DFT results

CaS2O7 (space group P-1); r2SCAN meta-GGA; specific heat capacity at constant volume c_V (T = 298 K) 0.737 kJ/(kg K)